Calculated properties

Task: estimate the r2SCAN with HSE06 band edges result for the point defect Mg_i in beta-Mg2V2O7 (remark: further charges may be stable).
Answer: transition level above valence band (+2/+1) 2.72 eV, transition level below conduction band (+2/+1) 1.60 eV, transition level above valence band (+1/0) 3.45 eV and transition level below conduction band (+1/0) 0.87 eV

Q: What does r2SCAN+rVV10 with HSE06 band edges give for the point defect Mg_i in magnesium beryllium telluride MgBe2Te3 (No. 9)?
A: The transition level above valence band (+2/+1) is 2.00 eV and the transition level below conduction band (+2/+1) is 0.76 eV.

Q: What does r2SCAN+rVV10 with HSE06 band edges give for the point defect F_Se in CuHgSeBr (No. 51)?
A: The transition level above valence band (+1/0) is 0.29 eV, the transition level below conduction band (+1/0) is 1.52 eV, the transition level above valence band (0/-1) is 0.88 eV and the transition level below conduction band (0/-1) is 0.94 eV.

Task: estimate the PBE0 result for Ca_Hf-Lu_Hf in monoclinic HfO2 (remark: the host may rearrange around Ca_Hf–Lu_Hf(-1)).
Answer: transition level above valence band (-1/-3) 2.01 eV

Task: estimate the DD-RSH-CAM result for the point defect Br_Se in Sr2Si2Se5 (No. 14) (site 4e at 0.33 0.51 0.29) (remark: further charges may be stable).
Answer: transition level above valence band (+1/-1) 2.79 eV and transition level below conduction band (+1/-1) 0.47 eV

Task: estimate the HSE result for the point defect V_Zn in magnesium zinc selenide MgZn7Se8 (No. 216) (site 4b at 0.5 0.5 0.5).
Answer: transition level above valence band (+2/0) 0.55 eV, transition level below conduction band (+2/0) 1.94 eV, transition level above valence band (0/-1) 0.65 eV, transition level below conduction band (0/-1) 1.84 eV, transition level above valence band (-1/-2) 0.87 eV and transition level below conduction band (-1/-2) 1.62 eV

Q: What does HSE give for Cd on Ga's site next to Sc on Ga's site in wurtzite GaN (P63mc)?
A: The transition level above valence band (0/-1) is 0.45 eV and the transition level below conduction band (0/-1) is 2.74 eV.

Q: What does r2SCAN with HSE06 band edges give for Rh vacancy in HgRh2Se4 (Fd-3m)?
A: The transition level above valence band (+1/-1) is 0.28 eV, the transition level below conduction band (+1/-1) is 0.67 eV, the transition level above valence band (-1/-2) is 0.78 eV, the transition level below conduction band (-1/-2) is 0.17 eV, the transition level above valence band (-2/-3) is 0.91 eV and the transition level below conduction band (-2/-3) is 0.04 eV.